DFT results

With r2SCAN meta-GGA, we obtain for tetragonal Ni9GaSb2 in P4/mmm an energy above hull (E_hull) of 13 meV atom⁻¹, an E_coh of 4.31 eV/atom, a total DOS at the Fermi energy of 0.38 per eV per atom, a band value of the electronic specific heat coefficient of 10.7 mJ/(mol K²), a calculated density of 9.67 g/cm³ and a formation energy with SOC of -0.162 eV/atom.

Calculations on orthorhombic La3IrSi2 in Pnma with r2SCAN meta-GGA yield an energy above hull (E_hull) of 21 meV atom⁻¹, an E_coh of 5.57 eV/atom, a total DOS at the Fermi energy of 0.32 per eV per atom, a band value of the electronic specific heat coefficient of 4.50 mJ/(mol K²), a calculated density of 7.04 g/cm³ and a formation energy with SOC of -0.859 eV/atom.

Calculations on tetragonal Y2Ni4InGe3 in P-4m2 with r2SCAN meta-GGA yield an energy above hull (E_hull) of 24 meV atom⁻¹, an E_coh of 4.72 eV/atom, a total DOS at the Fermi energy of 0.53 per eV per atom, a band value of the electronic specific heat coefficient of 12.6 mJ/(mol K²) and a calculated density of 7.49 g/cm³.

Calculations on Ni2CuAuZn4 in R-3m with r2SCAN meta-GGA yield an energy above hull (E_hull) of 44 meV atom⁻¹, an E_coh of 2.98 eV/atom, a total DOS at the Fermi energy of 0.37 per eV per atom, a band value of the electronic specific heat coefficient of 7.04 mJ/(mol K²), a calculated density of 10.36 g/cm³ and a formation energy with SOC of -0.177 eV/atom.

With r2SCAN meta-GGA, we obtain for YPdAl in Pbcm an energy above hull (E_hull) of 34 meV atom⁻¹, an E_coh of 4.82 eV/atom, a total DOS at the Fermi energy of 0.66 per eV per atom, a band value of the electronic specific heat coefficient of 4.65 mJ/(mol K²) and a calculated density of 6.18 g/cm³.

With r²SCAN+rVV10, we obtain for tetragonal CuNiTe2 in P-4m2 an energy above hull (E_hull) of 96 meV atom⁻¹, an E_coh of 3.60 eV/atom, a total DOS at the Fermi energy of 0.72 per eV per atom, a band value of the electronic specific heat coefficient of 6.76 mJ/(mol K²), a calculated density of 7.29 g/cm³ and a formation energy with SOC of -0.083 eV/atom.

Calculations on tetragonal Y5ZnTe4 in I4/m with r²SCAN+rVV10 yield an energy above hull (E_hull) of 17 meV atom⁻¹, an E_coh of 4.70 eV/atom, a total DOS at the Fermi energy of 0.32 per eV per atom, a band value of the electronic specific heat coefficient of 7.6 mJ/(mol K²), a calculated density of 5.97 g/cm³ and a formation energy with SOC of -1.347 eV/atom.

Calculations on La4SnGeO in Cmcm with r2SCAN meta-GGA yield an energy above hull (E_hull) of 74 meV atom⁻¹, an E_coh of 5.13 eV/atom, a total DOS at the Fermi energy of 0.74 per eV per atom, a band value of the electronic specific heat coefficient of 12.18 mJ/(mol K²), a calculated density of 6.30 g/cm³ and a formation energy with SOC of -1.461 eV/atom.

Calculations on hexagonal ScAs (scandium monoarsenide) in P63/mmc with r2SCAN meta-GGA yield an energy above hull (E_hull) of 83 meV atom⁻¹, an E_coh of 4.96 eV/atom, a total DOS at the Fermi energy of 0.12 per eV per atom, a band value of the electronic specific heat coefficient of 0.56 mJ/(mol K²) and a calculated density of 4.71 g/cm³. Experiment gives ScAs (Fm-3m) a cohesive energy of 227 kcal/mol (six-coordinate structure).

With r2SCAN meta-GGA, we obtain for tetragonal La2TiPd9 in P4/mmm an energy above hull (E_hull) of 21 meV atom⁻¹, an E_coh of 4.87 eV/atom, a total DOS at the Fermi energy of 0.26 per eV per atom, a band value of the electronic specific heat coefficient of 7.3 mJ/(mol K²) and a calculated density of 10.3 g/cm³.

Calculations on rhombohedral Li6CdPb in R-3m with r2SCAN meta-GGA yield an energy above hull (E_hull) of 19 meV atom⁻¹, an E_coh of 1.96 eV/atom, a total DOS at the Fermi energy of 0.33 per eV per atom, a band value of the electronic specific heat coefficient of 6.24 mJ/(mol K²), a calculated density of 4.07 g/cm³ and a formation energy with SOC of -0.296 eV/atom.

Calculations on La3IrNSe in P21/m with r²SCAN+rVV10 yield an energy above hull (E_hull) of 123 meV atom⁻¹, an E_coh of 6.05 eV/atom, a total DOS at the Fermi energy of 0.47 per eV per atom, a band value of the electronic specific heat coefficient of 6.66 mJ/(mol K²), a calculated density of 6.97 g/cm³ and a formation energy with SOC of -1.399 eV/atom.